{"formula": "strontium lead fluoride (SrPbF6)", "sg": "#148", "xc": "GGA-PBEsol", "cell volume (hexagonal axes) [Å³]": 533.9, "number of formula units Z": 3}
{"formula": "NaTl2AlF6", "sg": "Fm-3m", "xc": "HSE06 hybrid DFT", "cell volume [Å³]": 596.1, "number of atoms in the cell": 40}
{"formula": "ZnInGa intermetallic", "sg": "#129", "xc": "GGA-PBEsol", "cell volume [Å³]": 115.6, "number of atoms in the cell": 6, "volume per atom [Å³]": 19.27}
{"formula": "Ba4B11O20F", "sg": "#36", "xc": "rev-vdW-DF2", "cell volume (144 atoms) [Å³]": 1745}
{"formula": "Mg3WAs3", "sg": "Cmcm", "xc": "OFR2", "cell volume (28 atoms) [Å³]": 546.6}
{"formula": "Ga2CuAgSeSTe2", "sg": "#1", "xc": "HSE06 hybrid DFT", "cell volume (8 atoms) [Å³]": 203.4}
{"formula": "silver copper cobalt fluoride (AgCu2CoF8)", "sg": "#1", "xc": "r2SCAN+U+rVV10", "cell volume [Å³]": 140.8, "number of formula units Z": 1, "volume per atom [Å³]": 11.73}
{"formula": "zinc-blende SiGe", "sg": "F-43m", "xc": "GGA-PBEsol", "cell volume [Å³]": 171.9, "number of atoms in the cell": 8, "volume per atom [Å³]": 21.49}
{"formula": "NaSbP2", "sg": "#227", "xc": "GGA-PBE", "cell volume (32 atoms) [Å³]": 1501}
{"formula": "Ga5Sb2AsS3", "sg": "#25", "xc": "r2SCAN meta-GGA", "cell volume [Å³]": 283.4, "number of formula units Z": 1, "volume per atom [Å³]": 25.76}
{"formula": "Hf2PtPd intermetallic", "sg": "#38", "xc": "MACE-MPA-0 (machine-learned potential)", "cell volume [Å³]": 150.0, "number of atoms in the cell": 8}
{"formula": "scandium vanadium iridium boride (Sc2VIr5B2)", "sg": "#127", "xc": "r2SCAN meta-GGA", "cell volume [Å³]": 269.0, "number of formula units Z": 2, "volume per atom [Å³]": 13.45}
{"formula": "copper magnesium gallium sulfide (CuMg2GaS4)", "sg": "#121", "xc": "r2SCAN+rVV10", "cell volume [Å³]": 325.6, "number of formula units Z": 2}
{"formula": "barium zirconium titanium oxide (Ba3ZrTi2O9)", "sg": "#123", "xc": "SevenNet-0 (machine-learned potential)", "cell volume [Å³]": 209.2, "number of formula units Z": 1}
{"formula": "Ti3Br2Cl4", "sg": "#1", "xc": "r2SCAN+D3(BJ)", "cell volume (Z = 1) [Å³]": 182.5}
{"formula": "ordered Cd0.4Hg0.4Zn0.2Se", "sg": "#8", "xc": "HSE06 hybrid DFT", "cell volume (20 atoms) [Å³]": 558.0}
{"formula": "D0a Cu3Ti", "xc": "r2SCAN+D3(BJ)", "cell volume (8 atoms) [Å³]": 98.49, "volume per atom [Å³]": 12.31}
{"formula": "strontium calcium telluride (SrCaTe4)", "sg": "#125", "xc": "vdW-DF3-opt1", "cell volume [Å³]": 383.4, "number of formula units Z": 2, "volume per atom [Å³]": 31.95}
{"formula": "SrGeF", "sg": "#12", "xc": "HSE06 hybrid DFT", "cell volume [Å³]": 252.5, "number of formula units Z": 4}
{"formula": "Tl2IBr", "sg": "#123", "xc": "r2SCAN+rVV10", "cell volume [Å³]": 134.6, "number of formula units Z": 1}
{"formula": "BiBr", "sg": "Cmcm", "xc": "r2SCAN meta-GGA", "cell volume [Å³]": 293.2, "number of atoms in the cell": 8}
{"formula": "SnCdCu2Te2S2", "sg": "#5", "xc": "r2SCAN meta-GGA", "cell volume (16 atoms) [Å³]": 406.2}
{"formula": "NiCr2O4", "sg": "Fd-3m", "xc": "MS2", "cell volume [Å³]": 568.4, "number of formula units Z": 8}
{"formula": "ScAlN2", "sg": "P-4m2", "xc": "GGA-PBEsol", "cell volume (4 atoms) [Å³]": 49.13}
{"formula": "TaKOBr4", "sg": "#5", "xc": "HSE06+D3", "cell volume (Z = 2) [Å³]": 365.5}
{"formula": "La5Sc4 intermetallic", "sg": "#139", "xc": "r2SCAN meta-GGA", "cell volume (Z = 2) [Å³]": 574.6}
{"formula": "hafnium zirconium oxide (HfZr3O8)", "sg": "#221", "xc": "GGA-PBEsol", "cell volume [Å³]": 128.9, "number of formula units Z": 1, "volume per atom [Å³]": 10.74}
{"formula": "indium aluminum phosphide (InAl2P3)", "sg": "#119", "xc": "GGA-PBEsol", "cell volume [Å³]": 263.7, "number of formula units Z": 2}
{"formula": "Fe4Mn intermetallic", "sg": "#139", "xc": "PET-OMat-S (machine-learned potential)", "cell volume (Z = 2) [Å³]": 112.5}
{"formula": "Ag7Cu intermetallic", "sg": "#123", "xc": "GGA-PBEsol", "cell volume [Å³]": 128.0, "number of formula units Z": 1, "volume per atom [Å³]": 16.00}
{"formula": "Ti2NbIr", "sg": "Ama2", "xc": "GGA-PBEsol", "cell volume [Å³]": 250.8, "number of atoms in the cell": 16}
{"formula": "ordered In0.5Al0.5Bi", "sg": "#47", "xc": "PET-OMAD-S (machine-learned potential)", "cell volume (4 atoms) [Å³]": 108.4}